Simulation summary

orthorhombic GeS2Sr (Pmc21, #26)
functional: r2SCAN
calculated Eg of the non-polar reference phase: 0.88 eV

trigonal CaO8Zn7 (P3m1, #156)
functional: r2SCAN
calculated Eg of the non-polar reference phase: 1.54 eV